First-principles data

| compound | space group | theory | remark | result |
|---|---|---|---|---|
| La4S3 | Cmmm | DFT-r2SCAN | - | net moment per formula unit 0.00 μB |
| SrFeOsO₆ | P312 | rMGGAC | doubtful | magnetic moment per formula unit 0.00 μB |
| Mn₆GaGe | P6̄m2 | DFT-r2SCAN | - | total magnetic moment per formula unit 5.78 μB |
| Ru₃Ga | Pmma | DFT (LDA) | - | total magnetic moment 0.00 μB/formula unit |
| UPd2Al3 | P6/mmm | PBEsol+D3(BJ)-ATM | not the ground state | total magnetic moment 2.04 μB per formula unit |
| Mg₄TiSiO₈ | P2₁/m | r2SCANh | - | net moment 0.00 μB/formula unit |
| RbMgF₃ (rubidium magnesium trifluoride) | Cmcm | r2SCAN+rVV10 | - | total spin moment 0.00 μB per formula unit |
| La3Sc(BO3)4 | P-1 | DFT-r2SCAN | - | total magnetic moment per formula unit 0.00 μB |
| Mn₂Cr₅SbO₁₂ | P3̄m1 | r2SCAN+U | - | total magnetic moment 5.0 μB/formula unit |
| SnB₄O₇ (tin(II) tetraborate) | Cc | DFT-r2SCAN | - | total magnetic moment per formula unit 0.00 μB |
| PdGa₂₀Sn₄O₄₀ | C2/m | r2SCANh | - | total magnetic moment per formula unit 0.00 μB |
| Zr₄FeCo₃ | I4/mmm | DFT-r2SCAN | - | magnetic moment 3.28 μB per formula unit |
| Mg₃Pd | P6₃/mmc | DFT-r2SCAN | - | magnetic moment 0.00 μB per formula unit |
| SbI₃ (antimony(III) iodide) | P6₃/mmc | HSE06+D3 | - | total magnetic moment per formula unit 0.00 μB |
| LaRuSiO₅ | P2₁2₁2₁ | DFT-r2SCAN | the magnetic order is undecided | total spin moment 1.00 μB/formula unit |
| quaternary Heusler TiFeCoAl | - | DFT-r2SCAN | - | total spin moment per formula unit 0.00 μB |